{"compound": "Y2ScPt6Pd3", "space_group": "C2/m", "method": "PET-MAD-S 1.6 (machine-learned potential)", "unit cell volume (24 atoms) [Å³]": 402.9}